Computed values

* film of P6₃mc CdBr₂(0001) [4H polytype] on F4̄3m AlP(110), fit 3: r²SCAN+rVV10 W_sep 0.174 J/m², shortest interatomic distance across the interface 3.51 Å, interfacial dipole shift -0.102 eV
* TiAgZnAl in F4̄3m, no. 216: HSE03+SOC mean density of states in a window of roughly ±0.2 eV centred on EF 0.456 states/eV per atom, average electron speed at the Fermi level 3.852 10⁵ m/s
* Ce₃Pb₂Sn₅ in Cmmm, no. 65: r2SCAN average Bader volume per Ce atom 23.1 Å3, average Bader volume per Pb atom 30.1 Å3, average Bader volume per Sn atom 30.8 Å3
* KNaPaCl6 in P-31c: r²SCAN+rVV10 Pa atomic magnetic moment μ(Pa) 0.93 μB